GGA-PBE run on Ta6AlSn (Pm-3) finished: unit cell volume = 146.1 Å³, number of formula units Z = 1